Simulation summary

When scandium diboride (10-11) (P6/mmm)/germanium selenide (100) (Pnma) is calculated with r2SCAN+rVV10 with HSE06 band edges (remark: this method failed a lab check: a barrier's change between two metals on one substrate), the ΦBn is 0.40 eV and the ΦBp is 0.94 eV.
We ran r2SCAN+rVV10 with HSE06 band edges on P63/mmc Zr(10-11) on Pnma YCuS2(100) (remark: this method failed a lab check: a barrier's change between two metals on one substrate) and found that its ΦBn is 0.74 eV and its ΦBp is 1.91 eV.
We ran r2SCAN with HSE06 band edges on the interface between Zr₆FeAl₂ and SiGe(001) (remark: this method failed its lab check) and found that its ΦBn is 0.50 eV and its ΦBp is 0.54 eV.
We ran r2SCAN with HSE06 band edges on the interface between indium and gallium arsenide (001) (remark: this method failed a lab check: a barrier's change between two contacts on one III–V crystal; this method failed a lab check: a barrier's change between two nitrides or other such compounds on Si or Ge) and found that its ΦBn is 0.85 eV and its ΦBp is 0.38 eV. Experiment gives In on GaAs a Schottky barrier for electrons of 0.82 eV (300 K, n-type) and a Schottky barrier for holes of 0.55 eV (single crystal, (110) face, in situ cleaved, p-type, UPS).
When terbium arsenide (100) (Fm-3m)/gallium arsenide (110) (F-43m) is calculated with r2SCAN+rVV10 with HSE06 band edges (remark: this method failed a lab check: a barrier's change between two metals on one substrate; 4f levels left out), the ΦBn is 0.739 eV and the ΦBp is 0.567 eV.
When the 1L-ZrSe₃/magnesium(0001) interface is calculated with r2SCAN+rVV10 with HSE06 band edges (remark: the sheet didn't stay whole; this method failed a lab check: a barrier's change between two contacts, against spectra), the ΦBn is 0.148 eV and the ΦBp is 1.08 eV.
When B_Si at the B-type NiSi₂/Si(111) interface (2D concentration of 1.95×10¹⁴ atoms per cm²) is calculated with r²SCAN (remark: the Fermi level reaches a band edge; a lone dopant may differ; an idealized interface; this method failed its lab check), the Schottky barrier height for electrons is 0.78 eV and the Schottky barrier height for holes is 0.00 eV.
We ran r2SCAN with hybrid band edges on a germanium channel with an amorphous Al₀.₇Si₀.₃O₁.₆₅ dielectric (remark: a learned potential made the glass; this method failed its lab check) and found that its conduction band offset of Al₀.₇Si₀.₃O₁.₆₅ with respect to Ge is 3.551 eV and its valence band offset of Ge with respect to Al₀.₇Si₀.₃O₁.₆₅ is 3.696 eV.
We ran r2SCAN+rVV10 with HSE06 band edges on I4/mmm MoSi2(110) on R-3m NaYS2(0001) (remark: this method failed a lab check: a barrier's change between two metals on one substrate) and found that its ΦBn is 2.25 eV and its ΦBp is 0.932 eV.
When Pm-3m HfRu(110) on R3c BiFeO3(11-20) is calculated with r2SCAN+rVV10 with HSE06 band edges (remark: this method failed a lab check: a barrier's change between two metals on one substrate), the ΦBn is 1.18 eV and the ΦBp is 2.20 eV.
We ran r2SCAN+rVV10 with HSE06 band edges on yttrium dihydride (110) (Fm-3m)/hafnium silicate (101) (I4₁/amd) (remark: this method failed a lab check: a barrier's change between two metals on one substrate) and found that its ΦBn is 2.34 eV and its ΦBp is 4.95 eV.
When NdHg(110) (Pm-3m)/zirconium diselenide (0001) (P-3m1) is calculated with r2SCAN+rVV10 with HSE06 band edges (remark: this method failed a lab check: a barrier's change between two metals on one substrate; 4f levels left out), the ΦBn is 0.136 eV and the ΦBp is 0.710 eV.
When I4/mcm Cr5B3(001) on P42/nmc ZrO2(100) is calculated with r2SCAN+rVV10 with HSE06 band edges (remark: this method failed a lab check: a barrier's change between two metals on one substrate), the ΦBn is 1.47 eV and the ΦBp is 4.22 eV.
When Er3Si5 on Si(111), with segregated Au is calculated with r2SCAN with HSE06 band edges (remark: this method failed a lab check: a barrier's change on adding atoms; 4f levels left out), the ΦBn is 0.193 eV and the ΦBp is 0.926 eV.
When Pm-3m TbMg(111) on I4/mcm CsN3(110) is calculated with r2SCAN+rVV10 with HSE06 band edges (remark: this method failed a lab check: a barrier's change between two metals on one substrate; 4f levels left out), the ΦBn is 0.913 eV and the ΦBp is 4.49 eV.
We ran r2SCAN+rVV10 with HSE06 band edges on platinum silicide (011) (Pnma)/cadmium selenide (10-10) (P6₃mc) (remark: this method failed a lab check: a barrier's change between two metals on one substrate) and found that its ΦBn is 0.0284 eV and its ΦBp is 1.43 eV.
When the interface between LaCu₂ and germanium(111) is calculated with r2SCAN with HSE06 band edges (remark: this method failed its lab check), the ΦBn is 0.37 eV and the ΦBp is 0.28 eV.
When Mg2Cu on AlN(0001) is calculated with r2SCAN with HSE06 band edges (remark: this method failed its lab check), the ΦBn is 2.57 eV and the ΦBp is 3.04 eV.
When the interface between titanium diboride and 4H-SiC(0001) is calculated with r2SCAN with HSE06 band edges (remark: this method failed its lab check), the ΦBn is 0.88 eV and the ΦBp is 2.26 eV.
When the interface between YCu₂ and AlGaN₂(0001) is calculated with r2SCAN with HSE06 band edges (remark: this method failed its lab check), the ΦBn is 1.40 eV and the ΦBp is 2.78 eV.
When chromium aluminum carbide (0001) (P6₃/mmc)/magnesium bromide (0001) (P-3m1) is calculated with r2SCAN+rVV10 with HSE06 band edges (remark: this method failed a lab check: a barrier's change between two metals on one substrate), the ΦBn is 0.498 eV and the ΦBp is 4.96 eV.
We ran r2SCAN+rVV10 with HSE06 band edges on platinum(111) (Fm-3m)/bismuth oxide (010) (P2₁/c) (remark: this method failed a lab check: a barrier's change between two metals on one substrate) and found that its ΦBn is 1.34 eV and its ΦBp is 1.72 eV.
When monolayer PdS2 on Ti(0001) is calculated with r2SCAN+rVV10 with HSE06 band edges (remark: the sheet didn't stay whole; this method failed a lab check: a barrier's change between two contacts, against spectra), the ΦBn is 1.34 eV and the ΦBp is 0.897 eV.
When platinum(111) (Fm-3m)/magnesium telluride (11-20) (P6₃mc) is calculated with r2SCAN+rVV10 with HSE06 band edges (remark: this method failed a lab check: a barrier's change between two metals on one substrate), the ΦBn is 1.35 eV and the ΦBp is 1.77 eV.